Simulation summary

At the strained cells' levels (r2SCAN, without spin-orbit coupling) level, MoPo2 (P63/mmc) (temperature: 600, bands: hse06, carriers: electrons, doping: 19) shows an electron DP constant of 1.5 eV.